Computed values

formula; space group; theory; result
tetragonal SnTiO4; I4_1md, tetragonal; r²SCAN; "hull distance 49 meV atom⁻¹; cohesive energy per atom 5.77 eV/atom; D_calc 5.66 g/cc; formation energy with SOC -2.545 eV/atom"
triclinic magnesium hexafluoroantimonate (MgSb2F12); P-1, triclinic; r²SCAN+rVV10; "hull distance 0.0 meV atom⁻¹; cohesive energy per atom 3.99 eV/atom; D_calc 4.32 g/cc; formation energy with SOC -2.785 eV/atom"
monoclinic AuHgSe; C2/m, monoclinic; r²SCAN+rVV10; "hull distance 63 meV atom⁻¹; cohesive energy per atom 2.53 eV/atom; D_calc 10.6 g/cc; formation energy with SOC -0.095 eV/atom"
orthorhombic C2H8Hg3NSb3Se8; Aem2, orthorhombic; r²SCAN+rVV10; "hull distance 26 meV atom⁻¹; cohesive energy per atom 3.09 eV/atom; D_calc 5.41 g/cc; formation energy with SOC -0.249 eV/atom"
monoclinic C8H7Co2O6P; Cc, monoclinic; r²SCAN+rVV10; "hull distance 150 meV atom⁻¹; cohesive energy per atom 5.22 eV/atom; D_calc 2.51 g/cc"
monoclinic UZnSrO5; C2/c, monoclinic; r²SCAN; "hull distance 65 meV atom⁻¹; cohesive energy per atom 5.80 eV/atom; D_calc 6.33 g/cc; formation energy with SOC -2.966 eV/atom"
K2ZnCl4; Pnma; r²SCAN+rVV10; "hull distance 8 meV atom⁻¹; cohesive energy per atom 3.21 eV/atom; D_calc 2.47 g/cc"
ZnFeIrO6; P-31c; r²SCAN; "hull distance 60 meV atom⁻¹; cohesive energy per atom 4.47 eV/atom; D_calc 7.36 g/cc; formation energy with SOC -1.116 eV/atom"